{"formula": "beta-magnesium silver antimonide", "sg": "P4/nmm, no. 129", "xc": "DFT (r2SCAN)", "silver 4d occupation number per atom": 9.9, "band center ε_4d − EF of occupied Ag states [eV]": -5.58, "antimony 5s occupation number per atom": 1.8, "band center ε_5s − EF of occupied Sb states [eV]": -9.79, "antimony 5p occupation number per atom": 4.5, "band center ε_5p − EF of occupied Sb states [eV]": -3.06}
{"formula": "Al3Ti4Zr6Sb3", "sg": "P-62m, no. 189", "xc": "DFT (r2SCAN)", "net spin moment [μB/atom]": 0.00}
{"formula": "ordered Ge0.5Si0.5As", "sg": "Cm, no. 8", "xc": "r2SCAN+rVV10", "net spin moment [μB/atom]": 0.00}
{"formula": "ordered Sc0.5In0.5YN2", "sg": "Cm, no. 8", "xc": "DFT (r2SCAN)", "mean Y-site bond distance (CN = 6) [Å]": 2.394}
{"formula": "Y3WHf3N8", "sg": "R-3m", "xc": "MACE-MPA-0 (machine-learned potential)", "bulk modulus K [GPa]": 198}
{"formula": "Rb3FeO3", "sg": "C2/m", "xc": "DFT (r2SCAN)", "phonon mean free path at 50% cumulative lattice thermal conductivity at room temperature (BTE, r2SCAN) [nm]": 7.1, "four-phonon contribution to the total scattering rate of heat-carrying phonons at room temperature (BTE, r2SCAN) [%]": 14.8}
{"formula": "CuPtPdTa", "sg": "I-4m2, no. 119", "xc": "DFT (r2SCAN)", "DOS at the Fermi level (SOC included) [per eV per atom]": 0.37}
{"formula": "potassium hexachlorotechnetate", "sg": "Fm-3m, no. 225", "xc": "r2SCAN with spin–orbit coupling", "Cl orbital moment for magnetization along the c axis [Bohr magnetons]": 0.003, "orbital moment of Cl for a-axis magnetisation [Bohr magnetons]": 0.003}
{"formula": "amorphous Ge23Sn14Te32Se31", "xc": "r2SCAN+rVV10", "remark": "a learned potential made the glass", "gravimetric density [g cm⁻³]": 5.225, "tensile modulus [GPa]": 20.520, "mean coordination number": 2.757, "average distance between bonded atoms [Å]": 2.647, "per-atom formation energy [eV atom⁻¹]": -0.126}
{"formula": "Cd2HgS3", "sg": "Cmc2_1, no. 36", "case": "point defect V_S, Wyck. 4a, frac. coords. 0 0.17 0.62, most defect-favoring growth limit", "xc": "r2SCAN+rVV10 with HSE06 band edges", "remark": "further charges may be stable", "defect formation energy of the +2 charge state for EF at the valence band edge [eV]": -0.09, "defect formation energy of the 0 charge state for EF at the valence band edge [eV]": 1.32}
{"formula": "Ba2S3", "sg": "I41md", "xc": "r2SCAN+rVV10 and r2SCAN", "remark": "signs depend on the cell's orientation", "piezoelectric coefficient d15 [pC/N]": -52.2, "piezoelectric coefficient d31 [pC/N]": -3.9, "piezoelectric coefficient d33 [pC/N]": 4.3}
{"formula": "CsAu5Ga8", "sg": "P4/mmm", "xc": "r2SCAN+rVV10", "V/N [Å^3/atom]": 21.4}
{"formula": "AgIn3Sn2", "sg": "Cmmm", "xc": "DFT (r2SCAN)", "reflectivity at 450 nm [%]": 88, "reflectivity at 550 nm [%]": 87, "reflectivity at 633 nm [%]": 87, "reflectivity at 650 nm [%]": 87}
{"formula": "Fe4LaP12", "sg": "Im-3, no. 204", "case": "(110) surface plane, outermost layer 2 P, subsurface Fe2P2", "xc": "DFT (r2SCAN)", "E_vac − EF [eV]": 4.90}
{"formula": "InAsO3", "sg": "Pnma", "xc": "hybrid DFT (HSE06)", "ΔHf [eV atom⁻¹]": -1.35}
{"formula": "Li5TaO5", "sg": "C2/m", "xc": "DD-RSH-CAM with spin-orbit coupling", "computed bandgap [eV]": 7.27}
{"formula": "Ga4Rh4Ba3", "sg": "I-43m, no. 217", "xc": "DFT (r2SCAN)", "gallium electric field gradient (Vzz) [×10²¹ V/m²]": -10.1, "Ga-site field-gradient asymmetry parameter": 0.00, "Ga quadrupolar coupling magnitude [MHz]": 41.7, "highest NQR transition frequency for Ga [MHz]": 20.8}
{"formula": "Pt5Sc3", "sg": "Cmmm, no. 65", "xc": "DFT (r2SCAN)", "elastic constant C44 [GPa]": 30.9, "elastic constant C55 [GPa]": 42.2, "elastic constant C66 [GPa]": 98.6}
{"formula": "Cr on ZnO(000-1)", "xc": "DFT (r2SCAN)", "γ_int [J m-2]": -0.04}
{"formula": "tetragonal bismuth oxychloride", "case": "point defect V_Bi, under the most favorable growth conditions for the defect", "xc": "r2SCAN+rVV10 with HSE06 band edges", "remark": "further charges may be stable", "formation energy (EF = Eg/2) [eV]": 2.53}
{"formula": "ordered Hf0.5Zr0.5O2", "sg": "Pc, no. 7", "case": "H_i-Sr_Hf pair, ordered alloy", "xc": "PBE0", "remark": "the host may rearrange around Sr_Hf–H_i(+1)", "E_bind for Sr_Hf^× + H_i^• ⇌ (Sr_Hf–H_i)^• (positive means attraction) [eV]": 0.30}
{"formula": "SrFe2Ga9", "sg": "P6/mmm", "xc": "DFT (r2SCAN)", "nearest-neighbour bond length d(Fe–Ga) [Å]": 2.30, "nearest-neighbour bond length d(Sr–Ga) [Å]": 3.41}
{"formula": "mercury(II) cyanamide", "sg": "P2_1/c, no. 14", "xc": "r2SCAN+rVV10", "average QTAIM atomic volume of Hg [Å³]": 20.7, "average QTAIM atomic volume of C [Å³]": 7.4, "average QTAIM atomic volume of N [Å³]": 16.0}
{"formula": "EuCoTeO6", "sg": "P-31c", "xc": "r2SCAN+U", "V/N [Å^3/atom]": 12.3}
{"formula": "TiScLa2S6", "sg": "P2_1/c, no. 14", "xc": "DFT (r2SCAN)", "lanthanum 5d occupation number per atom": 1.7, "lanthanum 4f occupation number per atom": 0.2, "occupied La 4f band center relative to the valence band maximum [eV]": -2.57, "scandium 3d occupation number per atom": 1.6, "titanium 3d occupation number per atom": 2.6, "occupied Ti 3d band center relative to the valence band maximum [eV]": -2.73}
{"formula": "CuFe3(PO4)4", "sg": "Pm", "xc": "r2SCAN+U", "ΔHf [eV atom⁻¹]": -2.04}
{"formula": "PuScKCl6", "sg": "P-31c, no. 163", "xc": "r2SCAN+rVV10 shifted to the HSE06 gap", "photon energy hν at the 10 per micron onset of direct absorption [eV]": 1.13, "ideal solar cell efficiency for a 0.5 μm thick absorber with direct absorption only [%]": 24.3}
{"formula": "Au3RbS2", "sg": "P-3m1, no. 164", "xc": "r2SCAN+rVV10", "vibrational contribution to the free energy at 50 K [meV per atom]": 23, "vibrational contribution to the free energy at 100 K [meV per atom]": 13, "vibrational contribution to the free energy at 200 K [meV per atom]": -19, "vibrational contribution to the free energy at 298 K [meV per atom]": -62, "vibrational contribution to the free energy at 600 K [meV per atom]": -237, "vibrational contribution to the free energy at 1000 K [meV per atom]": -529}
{"formula": "SrTeCl6", "sg": "R-3, no. 148", "xc": "r2SCAN+rVV10 shifted to the HSE06 gap", "photon energy hν at the 1 per micron onset of direct absorption [eV]": 3.77, "computed absorption edge offset above Eg [eV]": 0.00, "photon energy hν at the 10 per micron onset of direct absorption [eV]": 3.83, "linear absorption coefficient (direct transitions, 589 nm) [per μm]": 0.00, "ideal solar cell efficiency for a 0.5 μm thick absorber with direct absorption only [%]": 0.3}
{"formula": "CeN3H9Cl3", "sg": "P-1, no. 2", "xc": "r2SCAN+rVV10", "computed minimum direct band gap [eV]": 1.13}
{"formula": "Ag2Ti3", "sg": "I4/mmm, no. 139", "xc": "DFT (r2SCAN)", "orbital-resolved DOS at EF for Ti 3d (eV⁻¹ per Ti atom)": 0.86, "orbital-resolved DOS at EF for Ag 4d (eV⁻¹ per Ag atom)": 0.047}
{"formula": "Ag3SnP7", "sg": "P21/m", "case": "electrons", "xc": "r2SCAN with spin–orbit coupling", "remark": "The undoped crystal's own electrons and holes change the coefficient by 10 μV/K or more up to 10¹⁹ per cm³ at 900 K, and the second set's often at heavier doping and lower temperature too. Those values hang on the gap, and on giving electrons and holes the same relaxation time. r2SCAN usually makes a gap too narrow. HSE06 gives these bands a gap of 1.09 eV", "peak thermoelectric power factor per relaxation time at room temperature for a thermopower magnitude of 100 μV/K or more [×10¹⁰ W/(m K² s)]": 7.6}